First-principles data

formula & system & theory & remark & surface energy relative to the bulk and H2 molecules [J/m²] \\
\hline
germanium-I & (111) slab, hydrogen-terminated film, 6.6 Å thick & r2SCAN & doubtful: it includes the strain energy of another functional's geometry & 0.306 \\